According to r2SCAN meta-GGA, Pb2(C2O4)Cl2 in C2/m has a shear modulus of elasticity of 19.2 GPa, an elastic modulus (E) of 48.8 GPa, a Poisson's ratio of 0.28, a theoretical density of 5.77 g/cm^3, a bulk modulus of 36.0 GPa and a universal anisotropy index A^U of 0.20.

At the r2SCAN meta-GGA level, La2PdGa7 in P4mm, tetragonal shows a shear modulus of elasticity of 36.8 GPa, an elastic modulus (E) of 96.1 GPa, a Poisson's ratio of 0.31, a theoretical density of 7.19 g/cm^3, a bulk modulus of 82.0 GPa and a universal anisotropy index A^U of 0.23.